First-principles data

cubic ordered Ba₀.₂₅Sr₀.₅Ca₀.₂₅ (Fm-3m, #225), (100) facet, BaCa termination above 2 Sr by DFT (r2SCAN) => E_vac − E_F 2.45 eV
tetragonal EuPd₂P₂ (I4/mmm, #139), (101) facet, a half layer of Eu termination above Pd by DFT (r2SCAN) => E_vac − E_F 2.35 eV
orthorhombic Hf₂ZrAlN (Cmcm, #63), (011) facet by DFT (r2SCAN) => E_vac − E_F 3.72 eV
NbFeSb (F-43m), (110) surface, no spin by DFT (r2SCAN) => E_vac − E_F 4.12 eV
tetragonal Hf₂GeSiTe₂ (P-4m2, #115), (001) facet by DFT (r2SCAN) => E_vac − E_F 4.72 eV
triclinic ordered TiGe₀.₂₅Si₁.₇₅ (P-1, #2), (23-1) facet by DFT (r2SCAN) => E_vac − E_F 4.48 eV
orthorhombic BaAu₂Al (Pnma, #62), (101) facet, Au termination above Ba and Au by DFT (r2SCAN) => E_vac − E_F 2.47 eV
hexagonal BaAu₅ (P6/mmm, #191), (10-10) facet, thickness t = 4.0 Å by DFT (PBEsol) => E_vac − E_F 4.79 eV